We ran DFT (r2SCAN) on MgAgGa2 in No. 15 and found that its principal component of the electric field gradient at the magnesium site is -0.55 ×10²¹ V/m², its ηQ(Mg) is 0.12, its size of the Mg NMR quadrupolar coupling CQ is 2.66 MHz, its highest ν_NQR(Mg) is 0.796 MHz, its principal component of the electric field gradient at the silver site is -7.07 ×10²¹ V/m² and its ηQ(Ag) is 0.85.